When TiPoO4 (Pnna) is calculated with r²SCANh, of the electrons alone, at long wavelengths, the birefringence Δn is 0.271 and the refractive index (RI) is 2.494.

When Ti5TaCo4 (P4/mmm) is calculated with r2SCAN meta-GGA, the 450 nm reflectance is 54 %, the 550 nm reflectance is 50 %, the 633 nm reflectance is 50 % and the 650 nm reflectance is 49 %.

We ran r2SCAN meta-GGA on W2AlGe3 (P4mm) and found that its 450 nm reflectance is 47 %, its 550 nm reflectance is 48 %, its 633 nm reflectance is 50 % and its 650 nm reflectance is 50 %.

We ran r2SCAN meta-GGA on Ti6Be23 (Fm-3m) and found that its abs. cross section per particle volume (small sphere in water, 400–700 nm) is 13 μm²/μm³ and its abs. cross section per particle volume (small sphere in water, 700–1350 nm) is 4.2 μm²/μm³.

We ran r2SCAN meta-GGA on the (11-20) surface of Li2BeF4 (R-3) (ending in half a plane of F over 2 F and Li2Be, from the bulk band edges) and found that its VBM depth below vacuum is 9.80 eV.

When Pm-3m TbMg(110) on Fm-3m PbTe(110) is calculated with r²SCAN+rVV10 (remark: this method failed a lab check: work of separation), the interface separation energy is 1.60 J/m2.

We ran HSE06 with spin–orbit coupling on hole carriers in LiAlMo2O8 (P-1) (remark: The holes are so heavy that they may hop rather than move in bands, which the calculation assumes) and found that its Seebeck coefficient at 600 K and a carrier concentration of 1e+18 cm⁻³ is 851 uV/K, its Seebeck coefficient at 600 K and a carrier concentration of 1e+19 cm⁻³ is 653 uV/K, its Seebeck coefficient at 600 K and a carrier concentration of 1e+20 cm⁻³ is 455 uV/K and its Seebeck coefficient at 600 K and a carrier concentration of 1e+21 cm⁻³ is 257 uV/K.

We ran HSE06 hybrid DFT on La4Co3MnO12 (P-1) (remark: In HSE06's run a moment on Co fell from 1.60 to 0.13 μB. In many like cases that we examined, a state that kept its moment lay lower in HSE06, so this gap may be a higher state's, and far off) and found that its magnitude of the largest Co magnetic moment within atomic spheres is 3.07 μB, its magnitude of the largest Mn magnetic moment within atomic spheres is 2.74 μB and its magnitude of the largest O magnetic moment within atomic spheres is 0.14 μB.

We ran BEEF-vdW on Ni2Cu3Al2 (C2/m) and found that its density of states N(E) averaged over approximately EF ± 0.4 eV is 0.423 states/eV per atom.

When AgGaTe2 (R-3m) is calculated with r2SCAN meta-GGA (remark: doubtful), the phonon-limited basal-plane resistivity at 300 K is 76.54 μΩ·cm, the phonon-limited electrical resistivity ρc at 300 K is 78.07 μΩ·cm, the electron-phonon coupling constant λ is 1.404 and the average distance an electron travels between collisions at 300 K is 1.922 nm.

When a Hf substitutional on Al complexed with a Li substitutional on Al (Hf_Al–Li_Al) in AlN is calculated with HSE06 hybrid DFT, the (+1/0) thermodynamic transition level above the valence band edge is 0.69 eV, the (+1/0) thermodynamic transition level below the conduction band edge is 4.91 eV, the (0/-1) thermodynamic transition level above the valence band edge is 1.28 eV and the (0/-1) thermodynamic transition level below the conduction band edge is 4.32 eV.

When NbW2Fe9 (R-3m) is calculated with r2SCAN meta-GGA, the unscreened plasma frequency is 2.82 eV, the rms electron group velocity at EF is 2.06 ×10⁵ m/s, the interconnect figure of merit ρλ is 14.7 ×10⁻¹⁶ Ω m², the lowest Drude plasma frequency is 2.76 eV, the ħω_p (max) is 2.85 eV and the product of bulk resistivity and mean free path (ρ0λ) along the optimal axis is 14.6 ×10⁻¹⁶ Ω m².